## Pmn2<sub>1</sub> Cu<sub>2</sub>MgSiS<sub>4</sub>(010) on I-42m Cu<sub>2</sub>CdSnTe<sub>4</sub>(103)
r2SCAN+rVV10 with HSE06 band edges results
E<sub>v</sub>(Cu<sub>2</sub>MgSiS<sub>4</sub>) - E<sub>v</sub>(Cu<sub>2</sub>CdSnTe<sub>4</sub>): -0.783 eV
E<sub>c</sub>(Cu<sub>2</sub>MgSiS<sub>4</sub>) - E<sub>c</sub>(Cu<sub>2</sub>CdSnTe<sub>4</sub>): 1.81 eV

## Ba<sub>2</sub>Bi<sub>2</sub>O<sub>5</sub> (space group P2<sub>1</sub>/c)
r2SCAN shifted to the HSE06 gap results
index of refraction at 589 nm along a principal axis tilted 26° from a: 2.21
refractive index along the b axis at 589 nm: 2.24
index of refraction at 589 nm for light polarized 16° from the c-axis: 2.34

## Y<sub>7</sub>ScO<sub>12</sub> (space group R-3), temperature: 300
HSE06 results
κ<sub>ph</sub> at 300 K along the most thermally conductive direction, from the BTE at the HSE06 level: 12.96 W/(m K)
κ<sub>L</sub>,avg (300 K, isotopically pure, BTE, HSE06): 12.34 W/(m K)
four-phonon scattering fraction for heat-carrying phonons at 300 K (BTE, HSE06): 2.1 %
κ-weighted median phonon MFP (HSE06, BTE, 300 K): 91.2 nm
lattice thermal conductivity along the a axis at 300 K from the Boltzmann transport equation with HSE06: 12.96 W/(m K)
lattice thermal conductivity along the b axis at 300 K from the Boltzmann transport equation with HSE06: 12.96 W/(m K)

## Fm-3m Ag(100) on an I-43m Li<sub>3</sub>NbO<sub>4</sub>(100) substrate
r2SCAN+rVV10 with HSE06 band edges results
remark: this method failed a lab check: a barrier's change between two metals on one substrate
electron Schottky barrier: 1.34 eV
hole Schottky barrier: 4.14 eV

## Ir<sub>4</sub>P<sub>4</sub>Te<sub>3</sub>S (space group R3), +1.5% biaxial strain in the (0001) plane
HSE06 results
calculated direct gap E<sub>g</sub>,dir: 2.177 eV
strain energy per atom: 7.606 meV atom⁻¹
mean in-plane stress σ<sub>∥</sub> (positive = tensile): 4.513 GPa

## CaMn<sub>2</sub>Sb<sub>2</sub> (space group P-3m1), at 300 K
r2SCAN+rVV10 results
cubic anharmonicity of the forces at classical thermal amplitudes as a percentage of the harmonic term: 22
Γ<sub>4ph</sub> as a percentage of Γ<sub>total</sub> for heat-carrying phonons: 10
percent of lattice heat conduction due to interband phonon tunneling: 1

## Ca3AlN3 (space group P21/c)
r2SCAN results
volume per atom: 15 Å³ per atom

## VPd<sub>12</sub>Al<sub>3</sub> (space group P4/mmm)
r2SCAN results
largest magnetic moment from the spin density integrated over an atomic sphere: 1.46 μ_B

## RbNaFeCl<sub>4</sub> (space group P2<sub>1</sub>)
r2SCAN+U+rVV10 results
calculated band gap E<sub>g</sub>: 3.1 eV

## ordered Ba<sub>0.5</sub>Sr<sub>0.5</sub>Ir (space group Amm2)
r2SCAN results
Fermi-level density of states: 0.42 per eV per atom

## Cd3ZnTe4 (space group P-43m)
HSE06 results
calculated band gap E<sub>g</sub>: 1.7 eV

## Mn<sub>2</sub>Rh<sub>3</sub>Pt<sub>3</sub> (space group Pmmm)
r2SCAN results
absolute value of the spin moment μ<sub>S</sub> at the Mn site (SOC included): 3.92 μ_B

## Ag<sub>2</sub>Pd<sub>2</sub>O<sub>7</sub> (space group Pmmm)
r2SCAN results
maximum local magnetic moment: 0.22 μ_B
saturation magnetization: 0.05 T
Fermi-level spin polarization magnitude: 78 %
min(E<sub>non</sub>-FM) − E<sub>FM</sub>: 6 meV per magnetic atom

## NpSbS (space group P4/nmm)
r2SCAN results
shortest Np–S distance: 2.83 Å
nearest-neighbour Sb–Sb distance: 2.91 Å

## K<sub>3</sub>ScP<sub>2</sub> (space group Ibam)
r2SCAN+rVV10 shifted to the HSE06 gap results
refractive index extrapolated to infinite wavelength: 2.30
optical permittivity ε<sub>opt</sub>: 5.30
n at 589 nm: 2.66
long-wavelength refractive-index anisotropy: 0.144
589 nm birefringence: 0.278
optical absorption edge at 1 μm⁻¹ (direct transitions only): 2.39 eV

## SnZnGe<sub>2</sub>O<sub>6</sub> (space group R3), R3 order with 42% unlike pairs
SevenNet-l3i5 (machine-learned potential) results
ΔE relative to the R3 ordered structure (100% unlike pairs): -198.6 meV atom⁻¹

## Mg2HgZn2Te5 (space group R3m)
HSE06 results
calculated direct gap E<sub>g</sub>,dir: 1.477 eV

## Cs<sub>2</sub>MnAuS<sub>4</sub> (space group Amm2)
r2SCAN+rVV10 results
volume per atom: 37 Å³ per atom

## Rb<sub>2</sub>HfIBr<sub>5</sub> (space group I4mm)
DD-RSH-CAM results
calculated band gap E<sub>g</sub>: 5.2 eV

## IrPdB (space group P21/m)
r2SCAN results
density of states at the Fermi level with spin-orbit coupling: 0.33 per eV per atom

## tetragonal zirconium oxysulfide
derived from DFT (r2SCAN) results
band gap of the r2SCAN starting point for G0W0: 1.19 eV

## Hf4NiGe4 (space group C2/m)
r2SCAN results
real part of the dielectric function at 633 nm: 5.2
Im(ε) at 633 nm: 20

## Pb6O4(BO3)(NO3) (space group Pmmn), (011) surface, ending in O over O
r2SCAN+rVV10 results
calculated surface bandgap E<sub>g</sub>: 2.20 eV

## NbNi<sub>9</sub>Al<sub>2</sub> (space group P4/mmm)
r2SCAN results
bulk modulus B<sub>0</sub>: 212 GPa